First-principles data

formula, space group, theory, result
Na5Eu4Si4O16F, I-4, r2SCAN meta-GGA, effective density of valence states at 300 K 8e+20 per cm³; distance to the next valence band of its spin 0.00 eV; distance to the valence top of the other spin 0.46 eV
C₃₀H₂₆Cu₃N₄O₁₀, #2, r2SCAN+rVV10, effective density of valence states at 300 K 2.7e+20 per cm³; distance to the next valence band of its spin 0.12 eV; distance to the valence top of the other spin 0.06 eV
RaEu2PdO5, P4/mbm, r2SCAN meta-GGA, effective density of valence states at 300 K 4.5e+20 per cm³; distance to the next valence band of its spin 0.00 eV; distance to the valence top of the other spin 0.30 eV
IrIn₃Na₃O₈, #166, r2SCAN meta-GGA, effective density of valence states at 300 K 4.1e+20 per cm³; distance to the next valence band of its spin 0.12 eV; distance to the valence top of the other spin 0.25 eV
CoMnTeO6, P42nm, r2SCAN+U, effective density of valence states at 300 K 2.9e+20 per cm³; distance to the next valence band of its spin 0.00 eV; distance to the valence top of the other spin 0.04 eV
LiTlMoCl6, C2, r2SCAN+U+rVV10, effective density of valence states at 300 K 5e+19 per cm³; distance to the next valence band of its spin 0.38 eV; distance to the valence top of the other spin 0.14 eV
VNpHgI₆, #149, r2SCAN+U+rVV10, effective density of valence states at 300 K 8.3e+18 per cm³; distance to the next valence band of its spin 0.98 eV; distance to the valence top of the other spin 0.17 eV
CoLi₄SiO₆, #5, r2SCAN+U, effective density of valence states at 300 K 6.8e+19 per cm³; distance to the next valence band of its spin 0.34 eV; distance to the valence top of the other spin 0.13 eV
CsTiBr4, C2/c, r2SCAN+U+rVV10, effective density of valence states at 300 K 5.3e+20 per cm³; distance to the next valence band of its spin 0.00 eV; distance to the valence top of the other spin 0.62 eV
Pu₂NiO₈, #12, r2SCAN meta-GGA, effective density of valence states at 300 K 5.8e+19 per cm³; distance to the next valence band of its spin 0.28 eV; distance to the valence top of the other spin 0.23 eV
PuNp₃O₈, #221, r2SCAN meta-GGA, effective density of valence states at 300 K 4.9e+19 per cm³; distance to the next valence band of its spin 0.28 eV; distance to the valence top of the other spin 0.47 eV
AgZnNiF6, C2/c, r2SCAN+U, effective density of valence states at 300 K 2.6e+20 per cm³; distance to the next valence band of its spin 0.00 eV; distance to the valence top of the other spin 0.18 eV
VCs₃Br₇, #127, r2SCAN+U+rVV10, effective density of valence states at 300 K 8.9e+20 per cm³; distance to the next valence band of its spin 0.00 eV; distance to the valence top of the other spin 0.02 eV
Pu₂P₃N₇, #18, r2SCAN meta-GGA, effective density of valence states at 300 K 7e+20 per cm³; distance to the next valence band of its spin 0.00 eV; distance to the valence top of the other spin 2.17 eV
CaVB₂O₆, #2, r2SCAN+U, effective density of valence states at 300 K 1.6e+20 per cm³; distance to the next valence band of its spin 1.29 eV; distance to the valence top of the other spin 1.29 eV
MoBaTlF₆, #163, r2SCAN+U, effective density of valence states at 300 K 1.6e+20 per cm³; distance to the next valence band of its spin 0.06 eV; distance to the valence top of the other spin 1.38 eV
gamma-MnO2, C2/m, r2SCAN+U, effective density of valence states at 300 K 1.1e+20 per cm³; distance to the next valence band of its spin 0.55 eV; distance to the valence top of the other spin 0.32 eV
NbCaNa₂F₈, #119, r2SCAN meta-GGA, effective density of valence states at 300 K 1.7e+21 per cm³
Pb2Eu2O7, Fd-3m, r2SCAN meta-GGA, effective density of valence states at 300 K 7.3e+20 per cm³; distance to the next valence band of its spin 0.00 eV; distance to the valence top of the other spin 0.16 eV
PuUCsO₆, #74, r2SCAN meta-GGA, effective density of valence states at 300 K 3.1e+20 per cm³; distance to the next valence band of its spin 0.00 eV; distance to the valence top of the other spin 0.86 eV
GaPaI6, C2/m, r2SCAN+rVV10, effective density of valence states at 300 K 5.1e+19 per cm³; distance to the next valence band 0.72 eV
Na2RaCoV2O8, P-3, r2SCAN+U, effective density of valence states at 300 K 1.1e+20 per cm³; distance to the next valence band of its spin 0.09 eV; distance to the valence top of the other spin 0.53 eV
Ba3UZr2O9, P-3m1, r2SCAN+U, effective density of valence states at 300 K 1.4e+20 per cm³; distance to the next valence band of its spin 0.39 eV
Fe2PaTiO6, P1, r2SCAN+U, effective density of valence states at 300 K 4.4e+20 per cm³; distance to the next valence band of its spin 0.99 eV; distance to the valence top of the other spin 0.87 eV